Calculated properties

r2SCAN meta-GGA gives a neutral Ca vacancy defect in Nb₂Ca₂O₇ (space group No. 4) (lattice site 2a (0.23 0.42 0.41), μ_Ca at the Ca-rich limit) a total magnetic moment change ΔM of 0.0 μ_B.
r²SCAN+U gives a neutral O vacancy defect in α-Mn₂SiO₄ (Wyckoff position 4c at (0.05, 0.25, 0.71), O-rich limit) a total magnetic moment change ΔM of 0.0 μ_B.
r2SCAN meta-GGA predicts that a neutral Sn vacancy defect in SnCuY₃S₇ (space group No. 173) (tin-rich environment) has a total magnetic moment change ΔM of 0.0 μ_B.